Computed values

When TiV2Mo [Immm] is calculated with r2SCAN, the volume of the conventional unit cell is 117.9 Å³ and the number of formula units Z is 2.